First-principles data

Compound  Space group  Theory  Theoretical density [g cm⁻³]  Signed distance to the hull of all other phases (positive above) [meV/atom]  Cohesive energy [eV/atom]
ZnICl  P31  r2SCAN+rVV10  4.06  42  2.49